Calculated properties

| Formula | Symmetry | Functional | Result |
|---|---|---|---|
| trigonal SnSi₅C₆ | P3m1 | GFN1-xTB (tight binding) | unit cell volume (12 atoms) 138.9 Å³ |
| monoclinic CoNi₃Ge₂Si₂ | Pm | DFT-PBEsol | volume of the unit cell 98.83 Å³; number of atoms in the cell 8 |
| LiGdCuI5 | Cc | DFT-r2SCAN | unit cell volume (Z = 4) 1186 Å³ |
| W4GeSi7 | Pm | MACE-MPA-0 (machine-learned potential) | volume of the unit cell 164.5 Å³; number of formula units Z 1 |
| monoclinic ZrSnSe₄ | P2/m | r²SCAN+D3(BJ) | unit cell volume (Z = 1) 156.4 Å³ |
| anti-NiAs-type niobium(III) nitride | - | DFT-HSE06 | unit cell volume 41.80 Å³; number of atoms in the cell 4; volume per atom 10.45 Å³ |
| monoclinic Ti₂VO₆ | Cc | r²SCAN+U | volume of the unit cell 743.0 Å³; number of atoms in the cell 72 |
| HfVF6 | Fm-3m | DFT-r2SCAN | conventional cell volume 536.3 Å³; number of formula units Z 4; volume per atom 16.76 Å³ |
| orthorhombic CaCdZn₂S₄ | Amm2 | vdW-DF2 | unit cell volume (Z = 2) 410.5 Å³ |
| MnTiO2(OH)2 | Fdd2 | r²SCAN+U | unit cell volume (Z = 8) 577.9 Å³; volume per atom 9.030 Å³ |
| famatinite-type In3GaAs4 | I-42m | DFT-PBEsol | unit cell volume (16 atoms) 427.2 Å³ |
| monoclinic TiSn₃S₆Se₂ | C2/m | PET-OMat-S (machine-learned potential) | unit cell volume (24 atoms) 581.8 Å³; volume per atom 24.24 Å³ |
| tetragonal MgCdZn₂Te₄ | I4̄m2 | DFT-r2SCAN | cell volume V 408.8 Å³; number of formula units Z 2 |
| monoclinic Sc₄ZrO | C2/c | DFT-PBEsol | unit cell volume 458.9 Å³; number of formula units Z 4 |
| antiperovskite Sr₃BiN | - | r²SCAN+rVV10 | unit cell volume (Z = 1) 140.5 Å³ |
| cubic Hf₂WOs | Fm3̄m | DFT-r2SCAN | unit cell volume 280.0 Å³; number of formula units Z 4; volume per atom 17.50 Å³ |
| tetragonal BaYCu₂O₅ | P4/mmm | DFT-PBE | volume of the conventional unit cell 114.6 Å³; number of atoms in the cell 9 |
| KSbP2S6 | P21 | r²SCAN+rVV10 | unit cell volume (Z = 2) 488.0 Å³ |
| rhombohedral Zn₂SnGeO₆ | R3 | DFT-PBE | unit-cell volume (hexagonal axes) 325.3 Å³; number of formula units Z 3 |
| cubic PtPdSi | F4̄3m | DFT-r2SCAN | unit-cell volume (Z = 4) 184.6 Å³ |
| tetragonal Au₅Cu₃ | P4/mmm | DFT-r2SCAN | unit cell volume (8 atoms) 122.5 Å³ |
| lonsdaleite (C) | P63/mmc | SevenNet-0 (machine-learned potential) | volume of the unit cell 22.90 Å³; number of atoms in the cell 4 |
| ZrIrSb | P-42m | DFT-PBEsol | unit cell volume (Z = 4) 255.3 Å³ |
| cubic Al₃GaTe₄ | Pm3̄m | HISS | conventional cell volume 196.0 Å³; number of formula units Z 1 |
| tetragonal Nb₅Ga₃ | I4/mcm | r²SCAN0 | volume of the unit cell 531.8 Å³; number of formula units Z 4 |
| monoclinic HgAl₂Se₂Te₂ | C2 | DFT-r2SCAN | volume of the unit cell (14 atoms) 414.7 Å³ |
| trigonal CdZnSe₂ | P3m1 | Stillinger-Weber (force field) | cell volume (4 atoms) 100.3 Å³ |
| cubic Pd₃In | Pm3̄m | DFT-r2SCAN | volume of the unit cell 64.26 Å³; number of atoms in the cell 4 |
| cubic MgCuPdZn | F4̄3m | r²SCAN-L | volume of the unit cell (16 atoms) 231.2 Å³ |
| tetragonal MgZnTe₂ | I4̄2d | DFT-r2SCAN | unit cell volume 498.2 Å³; number of formula units Z 4 |
| cubic Ca₄Pt₇Ge₆ | Im3̄m | DFT-r2SCAN | cell volume (34 atoms) 610.0 Å³ |
| RbInSb | C2/m | r²SCAN+rVV10 | unit-cell volume (Z = 4) 420.7 Å³ |